DFT results

Q: What does r2SCAN+rVV10 give for C$_{11}$H$_{10}$O$_{3}$N$_{2}$S in Cm, monoclinic?
A: The hole effective mass at 14° from the a* axis is 3.9 m0, the m*$_{h}$,b is 8.3 m0 and the hole effective mass at 14° from the c axis is 20 m0.

Q: What does DFT-r2SCAN give for V$_{2}$ZnO$_{6}$ in P$\bar{1}$, triclinic?
A: The hole mass 12° off [110] is 3.0 m0, the hole mass 24° off [1$\bar{1}$1] is 4.4 m0 and the hole mass 16° off [011] is 5.7 m0.

Q: What does r2SCAN+rVV10 give for Li$_{2}$Mg[B$_{6}$O$_{7}$(OH)$_{6}$]$_{2}$·2H$_{2}$O in P$\bar{1}$, triclinic?
A: The hole mass m$_{h}$ at 10° off the b-axis is 16 m0, the hole mass 22° off [101] is 36 m0 and the hole mass 14° off [10$\bar{1}$] is 48 m0.

Task: estimate the r2SCAN+rVV10 result for C$_{15}$H$_{22}$O$_{2}$ in P2$_{1}$, monoclinic.
Answer: m*$_{h}$,b 4.8 m0

Task: estimate the r2SCAN+rVV10 result for HfKCl$_{14}$ in P1, triclinic.
Answer: hole mass 2° off [01$\bar{1}$] 2.4 m0, hole mass 20° off [1$\bar{1}$$\bar{1}$] 9.9 m0 and hole effective mass at 30° from the a* axis 28 m0

Task: estimate the DFT-r2SCAN result for ZrS$_{2}$ in P2$_{1}$/m, monoclinic.
Answer: effective hole mass along a direction tilted 3° from the normal to the a–b plane 0.56 m0, m*$_{h}$,b 0.70 m0 and hole effective mass at 3° from the a axis 1.1 m0

Q: What does r2SCAN+rVV10 give for Cs$_{3}$SbBr$_{6}$ in P4$_{2}$/m, tetragonal?
A: The valence-band hole effective mass within the ab plane is 15 m0 and the hole eff. mass (c direction) is 1.5 m0.

Q: What does DFT-r2SCAN give for Ba$_{2}$La$_{3}$Cu$_{2}$CmO$_{10}$ in Amm2, orthorhombic?
A: The hole effective mass along the a axis is 4.5 m0, the m*$_{h}$,b is 6.0 m0 and the hole eff. mass (c direction) is 21 m0.

Q: What does DFT-r2SCAN give for La3NdO4Se3 in Amm2?
A: The hole effective mass along the a axis is 0.22 m0, the m*$_{h}$,b is 2.1 m0 and the hole eff. mass (c direction) is 10 m0.

Q: What does r2SCAN+rVV10 give for NpY$_{2}$Cs$_{2}$Se$_{6}$ in C2/m, monoclinic?
A: The m*$_{h}$,b is 2.7 m0 and the hole effective mass along the a axis is 6.8 m0.

Q: What does DFT-r2SCAN give for AgLiF$_{2}$ in C2/m, monoclinic?
A: The m*$_{h}$,b is 1.2 m0, the hole mass 21° off [101] is 2.3 m0 and the hole mass 12° off [10$\bar{1}$] is 3.5 m0.

Task: estimate the r2SCAN+rVV10 result for Na2NdBiTe4 in P2/m.
Answer: hole effective mass at 14° from the a axis 0.46 m0, m*$_{h}$,b 0.52 m0 and effective hole mass along a direction tilted 14° from the normal to the a–b plane 1.1 m0

Task: estimate the r2SCAN+U result for NiHgO$_{2}$ in R$\bar{3}$m, rhombohedral.
Answer: valence-band hole effective mass within the ab plane 3.7 m0 and hole eff. mass (c direction) 1.6 m0

Q: What does r2SCAN+rVV10 give for CaKAsCl$_{6}$ in P312, trigonal?
A: The valence-band hole effective mass within the ab plane is 16 m0 and the hole eff. mass (c direction) is 5.3 m0.

Task: estimate the DFT-r2SCAN result for ZnKSeF in P6$_{3}$mc, hexagonal.
Answer: valence-band hole effective mass within the ab plane 0.55 m0

Task: estimate the r2SCAN+rVV10 result for CeBr$_{8}$ in C2/c, monoclinic.
Answer: effective hole mass along a direction tilted 2° from the normal to the a–b plane 1.5 m0, m*$_{h}$,b 9.6 m0 and hole effective mass at 2° from the a axis 10 m0

Q: What does r2SCAN+rVV10 give for WAs2O8 in C2/m?
A: The m*$_{h}$,b is 2.9 m0.

Q: What does r2SCAN+U give for UAgLiCl$_{6}$ in P$\bar{3}$1c, trigonal?
A: The valence-band hole effective mass within the ab plane is 4.8 m0 and the hole eff. mass (c direction) is 9.3 m0.

Task: estimate the DFT-r2SCAN result for GaCd$_{2}$NaS$_{4}$ in I$\bar{4}$2m, tetragonal.
Answer: valence-band hole effective mass within the ab plane 1.1 m0 and hole eff. mass (c direction) 0.58 m0

Q: What does r2SCAN+rVV10 give for β-BiI in C2/m, monoclinic?
A: The hole effective mass at 2° from the a axis is 0.52 m0, the m*$_{h}$,b is 0.55 m0 and the effective hole mass along a direction tilted 2° from the normal to the a–b plane is 10 m0.

Q: What does r2SCAN+U+rVV10 give for Na2SrMnBr8 in P2/m?
A: The hole mass 20° off [101] is 0.59 m0, the m*$_{h}$,b is 1.2 m0 and the hole mass 12° off [10$\bar{1}$] is 2.6 m0.

Q: What does DFT-r2SCAN give for Ag$_{2}$GeS$_{3}$ in Cc, monoclinic?
A: The hole effective mass at 4° from the c axis is 0.79 m0, the m*$_{h}$,b is 1.8 m0 and the hole effective mass at 4° from the a* axis is 3.6 m0.

Task: estimate the DFT-r2SCAN result for Ca$_{3}$(SO$_{4}$)$_{3}$·2H$_{2}$O in C2, monoclinic.
Answer: hole effective mass at 12° from the c axis 7.8 m0, hole effective mass at 12° from the a* axis 18 m0 and m*$_{h}$,b 22 m0

Q: What does DFT-r2SCAN give for HgMgPbF$_{6}$ in P$\bar{3}$1c, trigonal?
A: The valence-band hole effective mass within the ab plane is 1.6 m0 and the hole eff. mass (c direction) is 1.5 m0.